First-principles data

| crystal | symmetry | theory | conventional cell volume (Z = 1) [Å³] |
|---|---|---|---|
| In2CuCl3 (indium copper chloride) | P-3m1, #164 | DFT-PBEsol | 134.9 |